DFT results

HISS run on NiSmSi [I41md] finished: unit cell volume = 224.6 Å³, number of atoms in the cell = 12